r2SCAN+rVV10 gives C12H20N2O6 (space group P-1, #2) a distance to the next valence band of 0.17 eV.

r²SCAN gives YAgZnF6 (space group P-31c, #163) a distance to the next valence band of 0.00 eV.